When Hf4SnBN4 (I4/m) is calculated with r²SCAN, the near-Fermi-level density of states (DOS, window half-width ≈ 0.2 eV) is 0.257 states/eV per atom.

When K2Co2PaO6 (P1) is calculated with r2SCAN+U, the atomic volume is 17 Å³/atom.

When InSb$_{2}$S$_{4}$Cl (#12) is calculated with r2SCAN+rVV10 shifted to the HSE06 gap, the long-wavelength refractive index is 2.97, the high-frequency dielectric constant is 8.85, the RI at 589 nm is 3.44, the double refraction at long wavelengths is 0.481, the birefringence (λ = 589 nm) is 0.745 and the E$_{onset}$ (direct absorption, α = 1/μm) is 2.28 eV.

When Mg$_{5}$Ga$_{2}$As$_{6}$ (#55) is calculated with r²SCAN, the Bader partial charge averaged over Mg sites is 1.64 e, the Bader partial charge averaged over Ga sites is 0.66 e and the Bader partial charge averaged over As sites is -1.59 e.

We ran HSE on Ta$_{8}$Ni$_{3}$Pt (#87) (remark: doubtful: it includes the strain energy of another functional's geometry) and found that its heat of formation is -0.3 eV atom⁻¹.

We ran HSE06 with spin-orbit coupling where it matters, over all directions on zinc aluminate spinel and found that its conduction-band effective mass is 0.38 m_e.

We ran HSE on FeNiRhIr (#25) and found that its theoretical bandgap energy is 0.0 eV.

We ran BLYP on CsBi$_{3}$Se$_{5}$ (#62) and found that its heat of formation is -0.6 eV atom⁻¹.

We ran r²SCAN on CrAlB (#63) and found that its electronic density of states at the Fermi level N(E$_{F}$) is 0.27 per eV per atom.

When C$_{8}$H$_{12}$N$_{2}$O$_{4}$ (#2) is calculated with r2SCAN+rVV10, the energy spacing of the two uppermost valence bands is 0.00 eV.

When the (01-2) surface of As16S17 (P1) is calculated with r2SCAN+rVV10, the E$_{surf}$ is 0.1 J/m².

When BN (P-6m2) (+1.5% uniaxial strain along [0001], other dimensions held) is calculated with r2SCAN+rVV10, the minimum optical phonon frequency ω$_{min}$ at the Γ point (imaginary modes negative) is 50.94 1/cm.

We ran r2SCAN+rVV10 on Cu(111) on TiSi-ended Ti$_{5}$Si$_{3}$(0001) and found that its work of separation (WoS) is 3.13 J/m², its work of adhesion (capped at twice the metal surface energy) is 3.13 J/m², its Young contact angle θ$_{Y}$ is 47 ° and its separation between the metal and substrate slabs is 2.01 Å.

We ran r2SCAN+U on InV3O8 (P1) and found that its second-order elastic constant C$_{44}$ is 44.0 GPa, its second-order elastic constant C$_{55}$ is 34.1 GPa, its second-order elastic constant C$_{66}$ is 42.6 GPa, its second-order elastic constant C$_{14}$ is 2.3 GPa, its second-order elastic constant C$_{15}$ is -1.2 GPa and its second-order elastic constant C$_{16}$ is -0.8 GPa.

We ran HSE06+D3 on HfSe$_{3}$ (hafnium triselenide) (#11) (+2% uniaxial strain along [100]) and found that its atomic volume is 24 Å³/atom.

We ran r²SCAN on Mg$_{5}$Ag$_{2}$In (#140) and found that its electronic density of states at the Fermi level N(E$_{F}$) is 0.26 per eV per atom.

When SrYAg$_{2}$ (#38) is calculated with r²SCAN, the heat of formation is -0.2 eV atom⁻¹.

We ran r2SCAN+U on Y$_{2}$CoRhO$_{6}$ (#14) and found that its oxygen 2p occupation number per atom is 4.9 and its mean energy of the filled oxygen 2p states measured from the valence band edge is -3.64 eV.

We ran r2SCAN+U on Ba$_{2}$Fe$_{3}$F$_{10}$ (#14) and found that its hole eff. mass (b direction) is 14 m_e.

When AgNiGaF$_{6}$ (#163) is calculated with r2SCAN+U, the μ_0M_s is 0.19 T.

We ran r2SCAN+U on PbFe$_{2}$TeO$_{6}$ (#36) and found that its net magnetization is 0.0 μB/atom.

We ran r²SCAN on the (110) surface of Ho$_{3}$GaS$_{6}$ (#36) (outermost layer S, subsurface Ho, S and S) and found that its outward relaxation of surface S atoms relative to the slab center is 0.05 Å.

We ran r²SCAN on Mg$_{2}$TiSiN$_{4}$ (#31) (at 300 K) and found that its phonon frequency below which 50% of the heat is carried is 106 1/cm and its phonon frequency below which 90% of the heat is carried is 255 1/cm.

We ran r2SCAN with HSE06's shift on a-Al$_{0.64}$Ti$_{0.19}$Si$_{0.11}$Zn$_{0.06}$O$_{1.62}$ (remark: a learned potential made the glass) and found that its theoretical Tauc gap is 4.479 eV and its refractive index at a wavelength of 633 nm is 1.803.